Computed values

indium orthovanadate [P21/m] was studied in r²SCAN+U, where its density equals 5.01 g/cm³ and its energy above competing phases equals 72 meV/atom. As measured, InVO4 (phase not stated) has a density of 4.61 g/cm³ (crystalline phase).
Within r²SCAN+U+rVV10, NaCa2MnBr8 [P2/m] is found to have an electron mass (along b) of 13 m_e and an electron mass (at 2° from the normal to the bc plane) of 33 m_e.
Mo3S5Se [P3m1] was studied in r²SCAN+D3(BJ), where its lowest optical phonon at the zone centre (negative if imaginary) equals 26.07 cm⁻¹.
Within r2SCAN meta-GGA, InAlAs2(001) contacted by Nb3Ga2 is found to have an interface energy of 0.64 J/m².
Within r2SCAN meta-GGA, zirconium(IV) fluoride [P21/c] (at 300 K) is found to have a lattice thermal conductivity within one 100 nm grain (a) of 3.8 W/(m K), a lattice thermal conductivity within one 100 nm grain (b) of 3.6 W/(m K) and a lattice thermal conductivity within one 100 nm grain (c) of 3.0 W/(m K).
TaP2O7 [Pa-3] was studied in r2SCAN meta-GGA, where its cohesive energy with spin-orbit coupling equals 5.89 eV/atom.
L12-ordered Mn3Ir was studied in DFT-LDA, where its magnetic moment equals 0.16 μB/atom.
CaHfGeO5 [C2/c] (+3% biaxial strain in the (001) plane) was studied in RS-DDH+SOC, where its theoretical band gap equals 6.35 eV.